| Crystal | Space group | Theory | Result |
|---|---|---|---|
| CoNi3Cu | R3m | r²SCAN | free-carrier plasma frequency 6.78 eV; root-mean-square Fermi velocity 4.61 ×10⁵ m/s; ρλ 6.10 ×10⁻¹⁶ Ω m²; smallest principal plasma frequency 5.79 eV; plasma frequency along the direction where it is highest 7.22 eV; ρλ along the most favorable axis 5.03 ×10⁻¹⁶ Ω m² |
| Hf4C2BiS | P-6m2 | r²SCAN | free-carrier plasma frequency 4.52 eV; root-mean-square Fermi velocity 6.72 ×10⁵ m/s; ρλ 17.1 ×10⁻¹⁶ Ω m²; smallest principal plasma frequency 2.41 eV; plasma frequency along the direction where it is highest 5.27 eV; ρλ along the most favorable axis 12.8 ×10⁻¹⁶ Ω m² |
| Pd7SnSb2 | I4/mmm | r²SCAN | free-carrier plasma frequency 4.11 eV; root-mean-square Fermi velocity 6.57 ×10⁵ m/s; ρλ 20.8 ×10⁻¹⁶ Ω m²; smallest principal plasma frequency 3.99 eV; plasma frequency along the direction where it is highest 4.34 eV; ρλ along the most favorable axis 19.4 ×10⁻¹⁶ Ω m² |
| Hf4InSnC2 | P-6m2 | r²SCAN | free-carrier plasma frequency 4.20 eV; root-mean-square Fermi velocity 6.21 ×10⁵ m/s; ρλ 18.0 ×10⁻¹⁶ Ω m²; smallest principal plasma frequency 2.88 eV; plasma frequency along the direction where it is highest 4.72 eV; ρλ along the most favorable axis 14.7 ×10⁻¹⁶ Ω m² |
| ZrFe5Si3 | P4/mmm | r²SCAN | free-carrier plasma frequency 2.95 eV; root-mean-square Fermi velocity 3.28 ×10⁵ m/s; ρλ 19.9 ×10⁻¹⁶ Ω m²; smallest principal plasma frequency 2.30 eV; plasma frequency along the direction where it is highest 3.22 eV; ρλ along the most favorable axis 16.8 ×10⁻¹⁶ Ω m² |
| Sr4Ca3Sn3N2 | Cmmm | r²SCAN | free-carrier plasma frequency 1.54 eV; root-mean-square Fermi velocity 4.83 ×10⁵ m/s; ρλ 106 ×10⁻¹⁶ Ω m²; smallest principal plasma frequency 0.58 eV; plasma frequency along the direction where it is highest 2.05 eV; ρλ along the most favorable axis 60.5 ×10⁻¹⁶ Ω m² |
| Y4IrSeS2 | P2/m | r²SCAN | free-carrier plasma frequency 3.07 eV; root-mean-square Fermi velocity 3.53 ×10⁵ m/s; ρλ 19.9 ×10⁻¹⁶ Ω m²; smallest principal plasma frequency 2.95 eV; plasma frequency along the direction where it is highest 3.15 eV; ρλ along the most favorable axis 18.3 ×10⁻¹⁶ Ω m² |
| Ca2Ni2Al3 | C2/m | r²SCAN | free-carrier plasma frequency 4.07 eV; root-mean-square Fermi velocity 5.48 ×10⁵ m/s; ρλ 17.9 ×10⁻¹⁶ Ω m²; smallest principal plasma frequency 3.05 eV; plasma frequency along the direction where it is highest 5.02 eV; ρλ along the most favorable axis 14.3 ×10⁻¹⁶ Ω m² |
| Mg3AgZn | Pmmn | r²SCAN | free-carrier plasma frequency 6.75 eV; root-mean-square Fermi velocity 10.4 ×10⁵ m/s; ρλ 11.9 ×10⁻¹⁶ Ω m²; smallest principal plasma frequency 6.18 eV; plasma frequency along the direction where it is highest 7.60 eV; ρλ along the most favorable axis 9.55 ×10⁻¹⁶ Ω m² |
| NiCu6 | R-3m | r²SCAN | free-carrier plasma frequency 6.64 eV; root-mean-square Fermi velocity 7.44 ×10⁵ m/s; ρλ 8.49 ×10⁻¹⁶ Ω m²; smallest principal plasma frequency 6.34 eV; plasma frequency along the direction where it is highest 6.79 eV; ρλ along the most favorable axis 8.21 ×10⁻¹⁶ Ω m² |
| EuBN2 | R-3c | r²SCAN | free-carrier plasma frequency 0.57 eV; root-mean-square Fermi velocity 0.78 ×10⁵ m/s; ρλ 124 ×10⁻¹⁶ Ω m²; smallest principal plasma frequency 0.48 eV; plasma frequency along the direction where it is highest 0.72 eV; ρλ along the most favorable axis 77.7 ×10⁻¹⁶ Ω m² |
| HfCuSi2 | P4/nmm | r²SCAN | free-carrier plasma frequency 4.44 eV; root-mean-square Fermi velocity 5.78 ×10⁵ m/s; ρλ 15.3 ×10⁻¹⁶ Ω m²; smallest principal plasma frequency 3.66 eV; plasma frequency along the direction where it is highest 4.78 eV; ρλ along the most favorable axis 13.4 ×10⁻¹⁶ Ω m² |
| Sr2PtCmO6 | P2_1/c | r²SCAN | free-carrier plasma frequency 1.03 eV; root-mean-square Fermi velocity 0.86 ×10⁵ m/s; ρλ 43.6 ×10⁻¹⁶ Ω m²; smallest principal plasma frequency 0.96 eV; plasma frequency along the direction where it is highest 1.12 eV; ρλ along the most favorable axis 36.7 ×10⁻¹⁶ Ω m² |
| Zr6Ru5Al7 | P6_3/mcm | r²SCAN | free-carrier plasma frequency 1.59 eV; root-mean-square Fermi velocity 1.54 ×10⁵ m/s; ρλ 33.9 ×10⁻¹⁶ Ω m²; smallest principal plasma frequency 1.50 eV; plasma frequency along the direction where it is highest 1.74 eV; ρλ along the most favorable axis 27.8 ×10⁻¹⁶ Ω m² |
| NbMo4Ir5 | P4/mmm | r²SCAN | free-carrier plasma frequency 7.17 eV; root-mean-square Fermi velocity 7.40 ×10⁵ m/s; ρλ 7.47 ×10⁻¹⁶ Ω m²; smallest principal plasma frequency 5.63 eV; plasma frequency along the direction where it is highest 7.82 eV; ρλ along the most favorable axis 6.14 ×10⁻¹⁶ Ω m² |
| Sc2ZnIn | P4/mmm | r²SCAN | free-carrier plasma frequency 3.54 eV; root-mean-square Fermi velocity 3.47 ×10⁵ m/s; ρλ 15.7 ×10⁻¹⁶ Ω m²; smallest principal plasma frequency 3.47 eV; plasma frequency along the direction where it is highest 3.68 eV; ρλ along the most favorable axis 14.8 ×10⁻¹⁶ Ω m² |
| SrNiSi2 | R-3m | r²SCAN | free-carrier plasma frequency 4.48 eV; root-mean-square Fermi velocity 7.09 ×10⁵ m/s; ρλ 17.9 ×10⁻¹⁶ Ω m²; smallest principal plasma frequency 3.32 eV; plasma frequency along the direction where it is highest 4.96 eV; ρλ along the most favorable axis 15.0 ×10⁻¹⁶ Ω m² |
| CaScGe | P4/nmm | r²SCAN | free-carrier plasma frequency 1.04 eV; root-mean-square Fermi velocity 2.89 ×10⁵ m/s; ρλ 135 ×10⁻¹⁶ Ω m²; smallest principal plasma frequency 0.79 eV; plasma frequency along the direction where it is highest 1.14 eV; ρλ along the most favorable axis 116 ×10⁻¹⁶ Ω m² |
| CrRh2Pt | I-4m2 | r²SCAN | free-carrier plasma frequency 4.58 eV; root-mean-square Fermi velocity 2.97 ×10⁵ m/s; ρλ 7.82 ×10⁻¹⁶ Ω m²; smallest principal plasma frequency 3.79 eV; plasma frequency along the direction where it is highest 4.93 eV; ρλ along the most favorable axis 7.17 ×10⁻¹⁶ Ω m² |
| Ba2FeSnO6 | Fm-3m | r2SCAN+U | free-carrier plasma frequency 1.77 eV; root-mean-square Fermi velocity 2.66 ×10⁵ m/s; ρλ 49.6 ×10⁻¹⁶ Ω m²; transport spin polarization P_t 100 % |
| Ag3SnTe3 | R-3 | r2SCAN+rVV10 | free-carrier plasma frequency 2.20 eV; root-mean-square Fermi velocity 4.59 ×10⁵ m/s; ρλ 50.0 ×10⁻¹⁶ Ω m²; smallest principal plasma frequency 1.54 eV; plasma frequency along the direction where it is highest 2.46 eV; ρλ along the most favorable axis 41.6 ×10⁻¹⁶ Ω m² |
| ScMg3Zr2 | C2/m | r²SCAN | free-carrier plasma frequency 2.65 eV; root-mean-square Fermi velocity 2.60 ×10⁵ m/s; ρλ 19.6 ×10⁻¹⁶ Ω m²; smallest principal plasma frequency 2.28 eV; plasma frequency along the direction where it is highest 2.83 eV; ρλ along the most favorable axis 17.3 ×10⁻¹⁶ Ω m² |
| Tl3CrSb2Te6 | C2/m | r2SCAN+rVV10 | free-carrier plasma frequency 0.35 eV; root-mean-square Fermi velocity 2.30 ×10⁵ m/s; ρλ 984 ×10⁻¹⁶ Ω m²; smallest principal plasma frequency 0.32 eV; plasma frequency along the direction where it is highest 0.38 eV; ρλ along the most favorable axis 791 ×10⁻¹⁶ Ω m² |
| HfMnGe | P-62m | r²SCAN | free-carrier plasma frequency 2.35 eV; root-mean-square Fermi velocity 2.94 ×10⁵ m/s; ρλ 29.2 ×10⁻¹⁶ Ω m²; smallest principal plasma frequency 1.73 eV; plasma frequency along the direction where it is highest 3.24 eV; ρλ along the most favorable axis 16.2 ×10⁻¹⁶ Ω m² |
| CaAuZn4 | Cmcm | r²SCAN | free-carrier plasma frequency 5.60 eV; root-mean-square Fermi velocity 7.01 ×10⁵ m/s; ρλ 11.9 ×10⁻¹⁶ Ω m²; smallest principal plasma frequency 5.39 eV; plasma frequency along the direction where it is highest 6.00 eV; ρλ along the most favorable axis 10.9 ×10⁻¹⁶ Ω m² |
| MnPd6Sb | P4/mmm | r²SCAN | free-carrier plasma frequency 3.36 eV; root-mean-square Fermi velocity 3.56 ×10⁵ m/s; ρλ 18.2 ×10⁻¹⁶ Ω m²; smallest principal plasma frequency 3.30 eV; plasma frequency along the direction where it is highest 3.39 eV; ρλ along the most favorable axis 17.7 ×10⁻¹⁶ Ω m² |
| CaLa2Pt4Ge3 | P-4m2 | r²SCAN | free-carrier plasma frequency 3.62 eV; root-mean-square Fermi velocity 4.34 ×10⁵ m/s; ρλ 17.3 ×10⁻¹⁶ Ω m²; smallest principal plasma frequency 3.13 eV; plasma frequency along the direction where it is highest 3.84 eV; ρλ along the most favorable axis 15.1 ×10⁻¹⁶ Ω m² |
| Sc2PdAl | P4/mmm | r²SCAN | free-carrier plasma frequency 3.95 eV; root-mean-square Fermi velocity 5.26 ×10⁵ m/s; ρλ 17.3 ×10⁻¹⁶ Ω m²; smallest principal plasma frequency 3.55 eV; plasma frequency along the direction where it is highest 4.64 eV; ρλ along the most favorable axis 12.7 ×10⁻¹⁶ Ω m² |
| Sr2PdZn3Ge4 | P-4m2 | r²SCAN | free-carrier plasma frequency 4.69 eV; root-mean-square Fermi velocity 7.18 ×10⁵ m/s; ρλ 17.7 ×10⁻¹⁶ Ω m²; smallest principal plasma frequency 3.16 eV; plasma frequency along the direction where it is highest 5.29 eV; ρλ along the most favorable axis 14.0 ×10⁻¹⁶ Ω m² |
| Sr2Mg5Au3 | Cmc2_1 | r²SCAN | free-carrier plasma frequency 3.52 eV; root-mean-square Fermi velocity 4.70 ×10⁵ m/s; ρλ 20.3 ×10⁻¹⁶ Ω m²; smallest principal plasma frequency 2.73 eV; plasma frequency along the direction where it is highest 4.57 eV; ρλ along the most favorable axis 12.5 ×10⁻¹⁶ Ω m² |
| Mg2Pd3Sn | R-3m | r²SCAN | free-carrier plasma frequency 4.20 eV; root-mean-square Fermi velocity 8.00 ×10⁵ m/s; ρλ 23.8 ×10⁻¹⁶ Ω m²; smallest principal plasma frequency 3.12 eV; plasma frequency along the direction where it is highest 5.78 eV; ρλ along the most favorable axis 13.5 ×10⁻¹⁶ Ω m² |
| Zr6RhPd | R-3 | r²SCAN | free-carrier plasma frequency 3.13 eV; root-mean-square Fermi velocity 2.82 ×10⁵ m/s; ρλ 15.4 ×10⁻¹⁶ Ω m²; smallest principal plasma frequency 3.09 eV; plasma frequency along the direction where it is highest 3.22 eV; ρλ along the most favorable axis 14.9 ×10⁻¹⁶ Ω m² |